Al1 Mn1 O6 Te1 [C2/c, No. 15] by r2SCAN+U → electron effective mass at 19° from [101] 0.62 m0, electron effective mass at 13° from [10−1] 2.6 m0, electron mass parallel to the b-axis 3.4 m0
As1 Cs1 Se4 Sr1 [P2_1/m, No. 11] by r2SCAN+rVV10 → electron mass parallel to the b-axis 0.41 m0, electron m* at 2° relative to the a–b plane normal 0.88 m0, electron effective mass at 2° from the a axis 1.2 m0
Na1 S4 Si1 Y1 [P2_1, No. 4] by DFT (r2SCAN) → electron mass parallel to the b-axis 0.99 m0, electron effective mass at 10° from the a axis 1.3 m0, electron m* at 10° relative to the a–b plane normal 6.2 m0
C4H2Cl2N4O2 [C2/c, No. 15] by r2SCAN+rVV10 → conduction-band effective mass along a 4.2 m0, electron mass parallel to the b-axis 8.0 m0
As1 Cs1 F6 K2 [P2_1/c, No. 14] by DFT (r2SCAN) → electron effective mass at 3° from the a axis 1.4 m0, electron mass parallel to the b-axis 2.0 m0, electron m* at 3° relative to the a–b plane normal 6.2 m0
Ba4RhO6 [R-3c] by DFT (r2SCAN) → conduction-band effective mass parallel to the ab plane 25 m0
Hg2 Te3 Zn1 [Cc, No. 9] by r2SCAN+rVV10 → electron effective mass at 10° from the a axis 0.028 m0, conduction-band effective mass normal to that direction 0.030 m0
Br6 In1 Sm1 Sr1 [P-31c, No. 163] by r2SCAN+rVV10 → conduction-band effective mass parallel to the ab plane 1.6 m0, electron m* (∥ c) 1.1 m0
Ba2 Li3 N4 Nb1 [C2/c, No. 15] by DFT (r2SCAN) → effective mass of electrons at an angle of 8° to the normal of the (100) plane 1.1 m0, electron mass parallel to the b-axis 2.2 m0, conduction-band effective mass at 8° from the c axis 2.6 m0
C9H6Cu3O9 [P2_1/m, No. 11] by r2SCAN+rVV10 → electron mass parallel to the b-axis 3.9 m0, effective mass of electrons at an angle of 24° to the normal of the (100) plane 8.5 m0, electron effective mass at 7° from [10−1] 19 m0
KLaSe2 [R-3m] by r2SCAN+rVV10 → conduction-band effective mass parallel to the ab plane 0.64 m0, electron m* (∥ c) 0.69 m0
C14H16O3S [P-1, No. 2] by r2SCAN+rVV10 → conduction-band effective mass along a 2.5 m0
γ-tungstic oxide by DFT (r2SCAN) → conduction-band effective mass along a 0.28 m0, electron mass parallel to the b-axis 0.35 m0, effective electron mass along c* 47 m0; vs observed: electron mass = 0.9 m_e (298 K, approximate value)
Ag1 Ca2 Se4 Y1 [P2/m, No. 10] by r2SCAN+rVV10 → electron mass parallel to the b-axis 0.30 m0, effective mass of electrons in the [101] direction 0.34 m0, effective mass of electrons in the [10−1] direction 11 m0
Ag1 Ga2 I1 Te3 [Cm, No. 8] by r2SCAN+rVV10 → electron mass parallel to the b-axis 0.18 m0, conduction-band effective mass at 10° from the c axis 0.50 m0, effective mass of electrons at an angle of 10° to the normal of the (100) plane 2.0 m0
α-germanium(II) selenide [Pnma, No. 62] by r2SCAN+rVV10 → conduction-band effective mass along a 0.099 m0, electron mass parallel to the b-axis 1.2 m0, electron m* (∥ c) 1.3 m0